Cu3TiTe4 (space group P-43m); r²SCAN+rVV10; electrons per atom (filled shells, Cu 3d) 9.7; band centre from the Fermi level (filled shells, Cu 3d) -2.50 eV; electrons per atom (filled shells, Ti 3d) 2.9; band centre from the Fermi level (filled shells, Ti 3d) -1.67 eV; electrons per atom (filled shells, Te 5s) 1.8; band centre from the Fermi level (filled shells, Te 5s) -11.06 eV
RuZn3 (space group Pm-3m, #221); DFT-r2SCAN; interband ε2 (0.5 eV) 39; interband ε2 (0.75 eV) 36; interband ε2 (1 eV) 24; interband ε2 (1.25 eV) 16; interband ε2 (1.5 eV) 9.6; interband ε2 (2 eV) 8.0
Mg4IrAg (space group C2/m, #12); DFT-r2SCAN; field gradient Vzz (Ag) -1.75 ×10²¹ V/m²; field gradient's asymmetry (Ag) 0.89
KCuO2 (space group Cmcm, #63), at 600 K; DFT-r2SCAN; median free path (heat carriers) 3.2 nm; median speed (heat carriers) 3.6 km/s; median lifetime (heat carriers) 0.74 ps
CaTi2Pd9 (space group P4/mmm, #123); DFT-r2SCAN; field gradient Vzz (Ca) 0.31 ×10²¹ V/m²; field gradient's asymmetry (Ca) 0.00; quadrupole coupling size (Ca) 0.303 MHz; highest NQR line (Ca) 0.065 MHz; field gradient Vzz (Ti) -0.16 ×10²¹ V/m²; field gradient's asymmetry (Ti) 0.00
SrCaCuO2F2 (space group Cmcm, #63); SevenNet-0 (machine-learned potential); lowest optical phonon at the zone centre (negative if imaginary) 82.25 cm⁻¹
Sr2RhAu3In4 (space group P-4m2, #115); DFT-r2SCAN; states at Fermi level with spin-orbit coupling 0.48 per eV per atom
Ca3Al2As4 (space group C2/c); DFT-r2SCAN; rms displacement along one axis at 0 K (Ca) 0.056 Å; rms displacement along one axis at 0 K (Al) 0.052 Å; rms displacement along one axis at 0 K (As) 0.043 Å
GeSiS (space group P-1, #2); r²SCAN+rVV10; density 3.29 g/cm³; energy above competing phases 31 meV/atom
Sr2GaGeN (space group P21/m, #11); r²SCAN+rVV10; net magnetic moment 0.0 μB per atom
Ag2Hg7P8I6 (space group C2/m); r²SCAN+rVV10; electron mass (along b) 0.39 m_e; electron mass (at 19° from the normal to the ab plane) 0.42 m_e; electron mass (at 19° from a) 1.8 m_e
Cu2CdGeTe4 (space group Ama2, #40); DFT-r2SCAN; density 5.936 g/cm³; mean distance to the nearest neighbour 2.623 Å; lattice constant a 8.626 Å; lattice constant b 8.693 Å; lattice constant c 12.28 Å; mean distance from the Ge site to its 4 nearest neighbours 2.665 Å [observed: Cu2CdGeTe4 (tetragonal, I-42m): density = 6.05 g/cm³]